First-principles data

Co6PtNi (P4/mmm); SevenNet-0 (machine-learned potential); volume of the conventional unit cell 92.26 Å³; number of formula units Z 1; volume per atom 11.53 Å³
BCT-ZnO; r2SCAN; cell volume 98.72 Å³; number of formula units Z 4
Rb3Na(CO3)2 (#164); r2SCAN; unit-cell volume 197.4 Å³; number of formula units Z 1
GdCd4O(BO3)3 (Cm); AM05; unit cell volume (Z = 2) 431.6 Å³
NaLi3GeO4 (#88); r2SCAN; volume of the conventional unit cell (144 atoms) 1544 Å³
rock-salt KBr (#225); revPBE; unit cell volume 327.4 Å³; number of atoms in the cell 8
NbW3S4Se4 (#8); r2SCAN+D3(BJ); cell volume V (24 atoms) 469.3 Å³; volume per atom 19.55 Å³
AlGeSe (P-3m1); HSE06+D3; volume of the unit cell 139.8 Å³; number of atoms in the cell 6